First-principles data

- Ag2O (space group Fm-3m, no. 225): PBEsol cell volume V 180.9 Å³, number of atoms in the cell 12
- Tl3PbNi4O14 (space group R-3m, no. 166): r2SCAN cell volume V (hexagonal axes, Z = 3) 706.2 Å³